## IrPd (P-6m2, hexagonal)
DFT (PBEsol) results
mean atomic volume: 14.3 Å³ per atom

## Ti8Ga5N4 (P-6m2, hexagonal)
DFT (PBEsol) results
mean atomic volume: 13.0 Å³ per atom

## BaSrSiO4 (P2_1/m, monoclinic)
r²SCAN+rVV10 results
mean atomic volume: 15.5 Å³ per atom

## HfGe3 (Cmcm, orthorhombic)
r2SCAN meta-GGA results
mean atomic volume: 18.0 Å³ per atom

## Hf2NbMn3 (P4/mmm, tetragonal)
PET-OMat-S (machine-learned potential) results
mean atomic volume: 15.3 Å³ per atom

## Tl2TcI2Cl4 (C2/m, monoclinic)
r²SCAN+rVV10 results
mean atomic volume: 29.8 Å³ per atom

## Co2NiAl4 (P4/mmm, tetragonal)
r2SCAN meta-GGA results
mean atomic volume: 12.9 Å³ per atom

## Zr2CoSi (Amm2, orthorhombic)
r2SCAN meta-GGA results
mean atomic volume: 17.5 Å³ per atom